At the r²SCAN level, WC-type niobium(III) nitride (partner: Ni(111)) shows an adhesion work on the Ni(111) surface (r2SCAN meta-GGA) of 4.94 J m-2 and a Wad/W_coh with Ni(111) (r2SCAN) of 1.16.